compound, space group, method, electron-phonon coupling strength λ, electronic MFP λe (T = 300 K) [nm]
Zr2HfC3, Immm, DFT-r2SCAN, 0.195, 21.18
W2VSi6 (tungsten vanadium silicide), "Fmmm, no. 69", DFT-r2SCAN, 0.207, 11.29
Sr2CdSn3 intermetallic, "Cm, no. 8", DFT-r2SCAN, 0.437, 5.157